First-principles data

tetragonal Li2CdTiO4 in P4122, neutral oxygen-site vacancy (V(O)), O-rich
functional: DFT-r2SCAN
formation energy: 4.08 eV

Ga7P3AsSb3 in Cm, neutral O interstitial, 42-atom cell, from the pure elements
functional: r2SCAN+D3(BJ)
formation energy: -2.11 eV

monoclinic Ba3Rh7B2 in C2/m, neutral rhodium-site vacancy (V(Rh)) (6-fold site), 36-atom cell, chemical potentials of the pure elements
functional: MACE-MPA-0 (machine-learned potential)
formation energy: 1.17 eV

tetragonal Fe13Co3 in P4/mmm, neutral cobalt-site vacancy (V(Co)) (site 3 of 3), supercell size: 32 atoms, chemical potential limit: Co-rich
functional: r2SCAN+rVV10
remark: doubtful: it includes the strain energy of another functional's geometry
formation energy: 2.70 eV

rhombohedral BaCu4As2 in R-3m, neutral copper-site vacancy (V(Cu)) (13-fold site), 28-atom cell, chemical potentials of the pure elements
functional: DFT-r2SCAN
remark: doubtful: it includes the strain energy of another functional's geometry
formation energy: 0.02 eV

NbPd14Al in P4/mmm, neutral Nb-on-Pd antisite (site 1 of 5), 32-atom cell, from the pure elements
functional: DFT-HSE06
remark: doubtful: it includes the strain energy of another functional's geometry
formation energy: -2.69 eV

Sn2GeS3Se3 in P3m1, neutral Ge-on-Sn antisite (site 2 of 2), 36-atom cell, from the pure elements
functional: rVV10
formation energy: 0.72 eV

monoclinic Be2Cd2Zn3S7 in Cm, neutral beryllium-site vacancy (V(Be)) (site 1 of 2), 42-atom cell, chemical potentials of the pure elements
functional: SevenNet-l3i5 (machine-learned potential)
formation energy: 3.89 eV